With PBEsol, we obtain for 2H-carborundum (+3% biaxial strain in the (0001) plane, other dimensions held) an avg. NN distance r_NN of 1.911 Å, a minimum first-shell distance around Si of 1.911 Å and a maximum distance from Si to its first-shell neighbors of 1.929 Å.
With r2SCAN, we obtain for BiXeBr₃ in #214 an average volume per atom of 42.4 Å³ per atom.
With r2SCAN, we obtain for K5As4 in C2/m an imaginary part of the interband dielectric function averaged over 800–2500 nm of 2.8, an average 700–1350 nm optical absorption per particle volume for a small spherical nanoparticle in water of 3.4 μm² per μm³ and an average 400–700 nm optical absorption per particle volume for a small spherical nanoparticle in water of 6.2 μm² per μm³.
Calculations on an isolated sheet of gallium monosulfide in #186 (2 layers) with PBE+D3(BJ) yield a cleavage energy of 0.29 J m-2.
Calculations on Mn₂Sr₂SbAs₃ in #44 with r2SCAN+rVV10 yield a crystallographic density D_x of 5.45 g/cm3, an energy relative to competing phases of -15 meV per atom and a cohesive energy (E_coh) of 3.77 eV/atom.
Calculations on Ru₃Co₃Ca₂B₄ in #44 with r2SCAN yield a formation energy per atom of -0.24 eV/atom.
Calculations on NiMoRu₂ in #187 with PBEsol yield a compression modulus of 286 GPa.
Calculations on Ta₃LaO₉ in #164 with r2SCAN yield a crystallographic density D_x of 7.48 g/cm3 and a cohesive energy (E_coh) of 7.37 eV/atom.
With PBEsol, we obtain for Nb₃C₂ in #194 (on the lattice of Zr3C2) a density of states within about 0.2 eV of the Fermi energy of 0.937 states/eV per atom.
With r2SCANh, we obtain for scotlandite (lead sulphite) a magnetic moment per atom of 0.00 μ_B/atom.
Calculations on rutile zinc(II) fluoride in #136 (+2% biaxial strain in the (001) plane) with PBEsol yield a lowest q = 0 optical phonon frequency ν_opt (minus sign if imaginary) of 70.55 1/cm, an average lattice thermal conductivity at 300 K of 6.842 W/m-K, a basal-plane (⊥ c) lattice thermal conductivity at T = 300 K of 5.763 W/m-K, a lattice thermal conductivity in the c direction at 300 K of 9.001 W/m-K and a directionally averaged lattice thermal conductivity at 300 K without isotope scattering of 6.907 W/m-K.
With r2SCAN+D4, we obtain for (C6H2O2Cl2)(Cl2) in P-1 a crystallographic density D_x of 1.94 g/cm3 and an energy relative to competing phases of 310 meV per atom.
When ZnGeN2 (Pna21) is measured, the band gap is 3.3 eV (approximate value). Calculations on zinc germanium dinitride in #166 with PBE yield a calculated smallest direct gap of 1.109 eV.
Calculations on VAgNa₂Se₄ in #121 (element: Na) with a learned potential, harmonic, on a structure that the potential relaxed and DFT didn't yield a lowest zone-center optical phonon frequency (MLIP, imaginary shown as negative) of 51 1/cm, a highest zone-centre mode wavenumber from an ML force field neglecting LO/TO splitting of 328 1/cm, a lowest cell-doubling zone-boundary phonon frequency (MLIP, imaginary modes shown as negative) of 19 1/cm, a largest imaginary phonon frequency from a machine-learning potential (given as negative, 0 if none) of 0 1/cm, a maximum phonon frequency (machine-learning potential) of 361 1/cm and an average phonon frequency from a machine-learning interatomic potential of 136 1/cm.
With PBEsol, we obtain for B2 ZnSc a C44 of 73.04 GPa, a Poisson's ratio (Voigt–Reuss–Hill average) of 0.260, a speed of sound (longitudinal, polycrystalline) of 5.383 km s⁻¹, a polycrystalline transverse sound velocity of 3.066 km s⁻¹ and a Debye characteristic temperature from elastic data of 387.0 K.
With r2SCAN, we obtain for CdCaLi in #62 an average volume per atom of 25.8 Å³ per atom.